Computed values

## GeP2 (space group #55), C(P), Wyckoff position 4h (0.05, 0.9, 0.5)
HSE results
(0/−) acceptor level above the valence band: 0.74 eV
(0/−) acceptor level below the conduction band: 0.90 eV

## Cs2GeF6 (space group #225)
r2SCANh results
computed maximum gap around the Fermi energy: 8.363 eV
computed electronic gap between occupied and empty levels: 8.363 eV

## C6H6IN (space group #145)
r2SCAN+rVV10 results
energy above the ground-state hull: 246 meV per atom
cohesion energy: 4.77 eV/atom
density ρ: 2.28 g/cc
ΔE_f with SOC: -0.013 eV/atom

## cesium lithium niobium sulfide (Cs2LiNbS4) (space group #2)
r2SCAN+rVV10 results
shear modulus: 9.3 GPa
modulus of elasticity in tension: 24.1 GPa
Poisson's ratio: 0.30
density ρ: 3.37 g/cc
incompressibility K: 19.7 GPa
A_U: 2.0

## Rb2NpBr4Cl2 (space group C2/m)
r2SCAN+rVV10 results
energy above the ground-state hull: 4 meV per atom
cohesion energy: 3.70 eV/atom
density ρ: 4.45 g/cc
ΔE_f with SOC: -2.019 eV/atom

## RbAu(SeO4)2 (space group #12), calculated at 300 K
r²SCAN results
median phonon group velocity (heat-carrying modes): 1.8 km/s

## potassium thallium chloride (KTlCl4) (space group #88), electrons as charge carriers
HSE06+SOC results
absolute Seebeck coefficient S(T = 300 K) at doping level N = 1e+18 cm⁻³: -439 uV/K
absolute Seebeck coefficient S(T = 300 K) at doping level N = 1e+19 cm⁻³: -246 uV/K
absolute Seebeck coefficient S(T = 300 K) at doping level N = 1e+20 cm⁻³: -89 uV/K
absolute Seebeck coefficient S(T = 300 K) at doping level N = 1e+21 cm⁻³: -40 uV/K

## vanadium chromium iron germanide (VCrFeGe) (space group #216)
r²SCAN results
DOS(E_F): 0.50 per eV per atom

## C14 Laves phase Li2Ca (space group #194)
r²SCAN results
Drude plasma frequency: 4.92 eV
r.m.s. Fermi speed: 6.55 ×10⁵ m/s
ρ·λ: 14.0 ×10⁻¹⁶ Ω m²
ω_p,min: 4.26 eV
ω_p,max: 5.21 eV
electrical resistivity times electron mean free path (ρ·λ) for transport along the best axis: 12.6 ×10⁻¹⁶ Ω m²

## Sr3CaIr2O9 (space group P21/c), (100) surface, ending in half a plane of Ca over O and Sr
r²SCAN results
specific surface energy: 1.29 J/m^2

## strontium tin telluride (SrSn4Te5) (space group #71), electrons as charge carriers
HSE06+SOC results
absolute Seebeck coefficient S(T = 300 K) at doping level N = 1e+18 cm⁻³: -334 uV/K
absolute Seebeck coefficient S(T = 300 K) at doping level N = 1e+19 cm⁻³: -182 uV/K
absolute Seebeck coefficient S(T = 300 K) at doping level N = 1e+20 cm⁻³: -88 uV/K
absolute Seebeck coefficient S(T = 300 K) at doping level N = 1e+21 cm⁻³: -39 uV/K

## Mn5FeCo6 (space group Cmmm)
r²SCAN results
elongation of the equilibrium morphology: 1.005
particle flatness (Wulff model): 1
weighted surface energy γ̄ (Wulff shape): 2.42 J/m^2
energy of formation for a particle 5 nanometres in size: 0.077 eV/atom
sphericity Ψ of the equilibrium particle shape: 0.97

## Al0.0625Ga0.9375As/In0.125Al0.875As heterojunction, coherently strained to (001)-oriented GaAs
HSE06+SOC results
conduction-band edge of In0.125Al0.875As above that of Al0.0625Ga0.9375As: 0.101 eV
valence-band edge of Al0.0625Ga0.9375As above that of In0.125Al0.875As: 0.394 eV
computed band gap of Al0.0625Ga0.9375As: 1.373 eV
computed band gap of In0.125Al0.875As: 1.869 eV

## orthorhombic InBr(110) on t-ZrO2(100)
r2SCAN+rVV10 with HSE06 band edges results
valence-band edge of InBr above that of ZrO2: 3.10 eV
conduction-band edge of InBr above that of ZrO2: -1.29 eV

## TlAgCo2Br6 (space group C2/c)
r2SCAN+U+rVV10 results
centre of gravity of the occupied Co 3d states with respect to the top of the valence band: -3.93 eV
electron occupation of the 4p subshell per bromine atom: 5.5
centre of gravity of the occupied Br 4p states with respect to the top of the valence band: -2.41 eV

## HgSiF6 (space group R-3)
PET-MAD-S 1.6 (machine-learned potential) results
compression modulus: 31 GPa